Simulation summary

formula & symmetry & system & experiment & theory & remark & result \\
\hline
Ge$_{4}$I$_{4}$O$_{3}$Rb$_{8}$S$_{13}$Sb$_{4}$ & P1 & - & - & r²SCAN+rVV10 & - & formation energy per atom -1.05 eV atom⁻¹ \\
Ca(VO)2(PO4)2·4H2O & P1 & - & - & r²SCAN+U & - & band gap pressure coefficient 11.3 meV/GPa; theoretical volumetric deformation potential of the energy gap -0.90 eV; theoretical derivative of the smallest direct gap with respect to ln V -0.85 eV; normalized volume derivative of the magnetic moment, (V/M)(dM/dV) 0.15; hydrostatic bulk modulus 79.6 GPa \\
Hf$_{2}$La$_{2}$O$_{5}$Te$_{2}$ & I4/mmm & - & - & r²SCAN+rVV10 & - & energy above the convex hull 104 meV/atom; cohesive energy 6.93 eV atom⁻¹; D$_{calc}$ 7.20 g cm⁻³; formation energy with SOC -3.186 eV atom⁻¹ \\
AgF$_{11}$Ir$_{2}$ & I4/mcm & - & - & r²SCAN & - & maximum sphere-projected spin moment 0.85 Bohr magnetons; relative energy of the lowest-lying non-altermagnetic spin structure (lowest altermagnet taken as zero) -1.2 meV per magnetic atom \\
molybdenum phosphide & P-6m2 & -1% biaxial strain in the (11-20) plane & - & GGA-PBEsol & - & lowest zone-center optical phonon frequency (negative if imaginary) 419.3 cm^-1; electron-phonon coupling strength λ 0.263; electronic MFP λ$_{e}$ (T = 300 K) 11.50 nm \\
AgBrCl$_{2}$Pb & P2$_{1}$/m & - & - & r²SCAN+rVV10 & - & energy above the convex hull 52 meV/atom; cohesive energy 3.08 eV atom⁻¹; D$_{calc}$ 5.84 g cm⁻³; formation energy with SOC -0.937 eV atom⁻¹ \\
spinel zirconium(IV) nitride & - & - & - & GGA-PBEsol & - & energy per atom referenced to the I-43d structure 67.26 meV/atom \\
Mg$_{6}$NiPd$_{4}$Pt & I4/mmm & - & - & r²SCAN & - & average DOS within approximately ±0.4 eV of the Fermi level 0.295 states/eV per atom; highest phonon frequency at q = 0 for the cell used in the calculation 327.6 cm^-1; ΔE$_{mix}$ vs. P4/mmm Mg$_{3}$PtPd$_{2}$ and P4/mmm Mg$_{3}$NiPd$_{2}$ -9.102 meV/atom \\
Rh$_{4}$Ti & I4/m & - & - & r²SCAN & - & plasma energy ħω_p 3.83 eV; r.m.s. Fermi speed 3.45 ×10⁵ m/s; figure of merit ρ$_{0λ}$ 13.0 ×10⁻¹⁶ Ω m²; smallest principal plasma frequency 3.77 eV; Drude plasma energy (maximum over directions) 3.85 eV; ρλ product along the best axis 12.9 ×10⁻¹⁶ Ω m² \\
GaNiPd & Cm & - & - & r²SCAN & - & bulk resistivity times mean free path along the axis where the product is largest 24.5 ×10⁻¹⁶ Ω m² \\
SrRh2GeAs & I4mm & - & - & r²SCAN & - & formation energy per atom -0.87 eV atom⁻¹ \\
GaIn$_{2}$Ti$_{9}$ & P4/mmm & - & - & r²SCAN & - & DOS at the Fermi level 0.62 per eV per atom \\
AlO$_{4}$W & C2/m & +1% biaxial strain in the (001) plane & - & r²SCAN & - & lowest zone-center optical phonon frequency (negative if imaginary) 152.7 cm^-1 \\
Ba2CuWO6 & I4/mmm & temperature: 300 & - & HSE06 & - & relative contribution of four-phonon processes to the scattering of heat-carrying modes at room temperature, from the Boltzmann transport equation with HSE06 10.9 %; mean free path above which phonons carry half of the heat at room temperature (Boltzmann transport, HSE06) 11.1 nm \\
YHfCo2Zn & Imm2 & - & - & r²SCAN & - & shortest Co–Co distance 2.24 angstrom; minimum cobalt–zinc bond distance d$_{min}$ 2.56 angstrom; minimum yttrium–cobalt bond distance d$_{min}$ 2.69 angstrom; minimum hafnium–cobalt bond distance d$_{min}$ 2.70 angstrom \\
Ag4ZrS4 & I-42m & - & - & r²SCAN & - & static dielectric constant κ 8.9 \\
La$_{4}$N$_{4}$Zr & R-3m & - & - & HSE06 & - & theoretical VBM–CBM gap 0.00 eV \\
Ca$_{2}$InSi & P2$_{1}$/m & - & - & r²SCAN & - & average net Bader charge per Ca atom 1.37 e; average net Bader charge per In atom -1.08 e; average net Bader charge per Si atom -1.65 e \\
La2S3 & Ia-3 & - & La2S3 (phase not stated): density = 5000 kg/m³ & r²SCAN+rVV10 & - & modulus of rigidity 19.1 GPa; modulus of elasticity in tension 51.8 GPa; Poisson's ratio 0.36; D$_{calc}$ 4.13 g cm⁻³; hydrostatic bulk modulus 60.7 GPa; universal anisotropic index 0.06 \\
Ba$_{3}$LaO$_{9}$Sb$_{2}$ & P-3m1 & - & - & r²SCAN & - & Im ε$_{inter}$ at ħω = 0.5 eV 0.00; Im ε$_{inter}$ at ħω = 0.75 eV 0.00; Im ε$_{inter}$ at ħω = 1 eV 0.00; Im ε$_{inter}$ at ħω = 1.25 eV 0.00; Im ε$_{inter}$ at ħω = 1.5 eV 0.00; Im ε$_{inter}$ at ħω = 2 eV 0.94 \\
C$_{15}$H$_{7}$NO$_{3}$S & P-1 & - & - & r²SCAN+rVV10 & - & energy above the convex hull 426 meV/atom; cohesive energy 5.46 eV atom⁻¹; D$_{calc}$ 1.64 g cm⁻³ \\
antifluorite CoLi$_{6}$O$_{4}$ & - & - & - & r²SCAN+U & - & average net Bader charge per Li atom 0.87 e; average net Bader charge per Co atom 1.20 e; average net Bader charge per O atom -1.61 e \\
LiSbO3 & Pnna & - & - & r²SCAN & - & mean on-site force constant Φ$_{ii}$ of Li 54 N/m; mean on-site force constant Φ$_{ii}$ of Sb 599 N/m; mean on-site force constant Φ$_{ii}$ of O 242 N/m \\
La$_{4}$NSbSe$_{2}$ & Cmcm & - & - & r²SCAN+rVV10 & - & ε$_{1}$ at 633 nm 6.7; imaginary part of the dielectric constant at a wavelength of 633 nm 5.2 \\
Br$_{6}$In$_{3}$K$_{2}$Rb & C2/m & - & - & r²SCAN with spin–orbit coupling & - & SOC-corrected r2SCAN band gap 2.89 eV \\
LaNiOs & Imma & - & - & r²SCAN & - & unscreened plasma energy of the conduction electrons 3.99 eV; minimum unscreened plasma energy over polarizations 2.95 eV; lowest plasmon frequency 13.22 eV; solar absorptance of an opaque sample 40 %; visible light transmittance of a 10 nm film 18 %; hyperbolic bandwidth 0.00 eV \\
C$_{2}$FeSc & Amm2 & - & - & PBEsol+DMFT & - & largest paramagnetic-state d-shell local moment at long times 0.506 Bohr magnetons; largest equal-time local magnetic moment of any d shell 1.783 Bohr magnetons; QP mass enhancement 1.533 \\
AgPd$_{2}$Y & P4/mmm & - & - & HSE06 & without LO-TO splitting & highest phonon wavenumber at q = 0 (without LO–TO splitting) 186 cm^-1 \\
sodium hydrogen selenide & I4mm & - & - & r²SCAN+rVV10 & - & electron effective mass 0.32 m₀ \\
InAs$_{0.875}$Sb$_{0.125}$–In$_{0.625}$Al$_{0.375}$As heterointerface on InAs$_{0.625}$P$_{0.375}$(001) & - & - & - & HSE06 with spin–orbit coupling & - & CBM of In$_{0.625}$Al$_{0.375}$As relative to InAs$_{0.875}$Sb$_{0.125}$ 0.485 eV; VBM of InAs$_{0.875}$Sb$_{0.125}$ relative to In$_{0.625}$Al$_{0.375}$As 0.368 eV; theoretical energy gap of InAs$_{0.875}$Sb$_{0.125}$ 0.138 eV; theoretical energy gap of In$_{0.625}$Al$_{0.375}$As 0.990 eV \\
C$_{2}$Lu$_{4}$SbSn & P-6m2 & - & - & r²SCAN & - & lowest zone-center optical phonon frequency (negative if imaginary) 41.82 cm^-1 \\
La$_{2}$O$_{5}$Sn & Pnma & - & - & r²SCAN & - & modulus of rigidity 59.1 GPa; modulus of elasticity in tension 156 GPa; Poisson's ratio 0.32; D$_{calc}$ 6.39 g cm⁻³; hydrostatic bulk modulus 140 GPa; universal anisotropic index 0.16 \\